Calculated properties

Within HSE06, a nitrogen–silicon defect pair (NO–SiZr) in monoclinic ZrO2 is found to have a (3+/2+) level relative to the valence band maximum of 2.14 eV, a (3+/2+) level's depth below the conduction band minimum of 3.07 eV, a (2+/−) level relative to the valence band maximum of 2.26 eV and a (2+/−) level's depth below the conduction band minimum of 2.95 eV.
Mg6Sb3P (Ia-3) was studied in HSE06, where its theoretical Eg (direct) equals 1.58 eV.
Holes in La3Ge3Cl2 (C2/m) was studied in HSE06+SOC, where its Seebeck coefficient at 300 K and a carrier concentration of 1e+18 cm⁻³ equals -8 μV K⁻¹, its Seebeck coefficient at 300 K and a carrier concentration of 1e+19 cm⁻³ equals -8 μV K⁻¹, its Seebeck coefficient at 300 K and a carrier concentration of 1e+20 cm⁻³ equals -7 μV K⁻¹ and its Seebeck coefficient at 300 K and a carrier concentration of 1e+21 cm⁻³ equals -14 μV K⁻¹.
TlRu(PO4)2 (R-3) was studied in HSE06, where its theoretical band-gap energy equals 1.35 eV.
Within r2SCAN+rVV10, BaSe2 (C2/c) (temperature: 300) is found to have a κL along the highest-κ direction at 300 K (r2SCAN, BTE) of 2.27 W/m-K, an average lattice thermal conductivity κL at 300 K without isotope scattering (Boltzmann transport equation, r2SCAN) of 1.93 W/m-K, a r2SCAN BTE 4ph share of heat-carrying phonon scattering at T = 300 K of 11.3 %, a mean free path above which phonons carry half of the heat at 300 K (Boltzmann transport, r²SCAN) of 12.9 nm, a r2SCAN phonon thermal conductivity in the a direction at 300 K from Boltzmann transport theory of 1.97 W/m-K and a b-axis κl at T = 300 K obtained by solving the BTE with the r²SCAN functional of 1.50 W/m-K.
Sr2Pt6SiB (R-3m) was studied in r2SCAN, where its imaginary dielectric function ε2 (interband only) at 3 eV equals 11 and its imaginary dielectric function ε2 (interband only) at 5 eV equals 5.4.
Within r2SCAN, ZrNiPt6 (C2/m) is found to have a mean atoms-in-molecules (AIM) basin volume for Zr of 11.2 Å³, a mean atoms-in-molecules (AIM) basin volume for Ni of 10.5 Å³ and a mean atoms-in-molecules (AIM) basin volume for Pt of 16.9 Å³.
TlNdTe2 (R-3m) (temperature: 300) was studied in Boltzmann equation in PET-OMat, on a structure that the potential relaxed and DFT didn't, where its orientationally averaged κph at T = 300 K from the BTE with MLIP force constants equals 0.70 W/m-K, its highest principal lattice thermal conductivity at 300 K from the Peierls–Boltzmann equation with a machine-learned force field equals 0.75 W/m-K, its lattice thermal conductivity along the least conductive direction at 300 K (BTE, machine-learned potential) equals 0.60 W/m-K, its anisotropy factor κ_lat(max)/κ_lat(min) at T = 300 K from the BTE with MLIP force constants equals 1.25, its direction-averaged LTC in the isotopically pure limit at 300 K (MLP-based phonon BTE) equals 0.70 W/m-K and its MLIP-BTE average phonon linewidth normalized by frequency at 300 K equals 5.20 %.